Simulation summary

When amorphous germanium-tellurium-selenium (21 at.% Ge, 15.8 at.% Te and 63.2 at.% Se) is calculated with HSE (remark: a learned potential made the glass), the theoretical gap without tail states is 2.039 eV.